DFT results

LDA run on Sn2GeSi (space group Pmm2) finished: unit-cell volume = 107.6 Å³, number of formula units Z = 1
r2SCAN run on Na3Ag3CuCl8 (space group C2/m) finished: volume of the unit cell (Z = 2) = 679.8 Å³, volume per atom = 22.66 Å³
LDA run on Sn2PdAg5 (space group Pmm2) finished: unit cell volume = 138.4 Å³, number of formula units Z = 1, volume per atom = 17.30 Å³
HSE06 run on Mg10TiSnO8(BO3)4 (space group C2/m) finished: unit cell volume = 1390 Å³, number of formula units Z = 4, volume per atom = 9.650 Å³
r2SCAN run on Al3PdSr (space group Pnma) finished: unit-cell volume = 410.2 Å³, number of formula units Z = 4
PBE run on Pd2CaAs2 (space group I4/mmm) finished: volume of the conventional unit cell = 194.7 Å³, number of formula units Z = 2
SCAN run on Heusler InHfPd2 finished: unit-cell volume = 275.4 Å³, number of formula units Z = 4
PET-OMat-S+D3(BJ) (machine-learned potential) run on TiSi4C5 (space group R3m) finished: conventional cell volume (hexagonal axes, 30 atoms) = 323.8 Å³, volume per atom = 10.79 Å³
PBE+D3(BJ) run on NbSe2 (space group P63/mmc) finished: cell volume (6 atoms) = 122.9 Å³, volume per atom = 20.49 Å³
r2SCAN run on potassium tetraoxotechnetate(VII) (KTcO4) (space group Pnma) finished: volume of the conventional unit cell = 400.6 Å³, number of formula units Z = 4
SOGGA run on ordered Mg0.5Zn0.5InAsSe (space group Pm) finished: unit-cell volume (8 atoms) = 209.3 Å³
TM run on Ag2CdI4 (space group P-42m) finished: cell volume V (7 atoms) = 254.1 Å³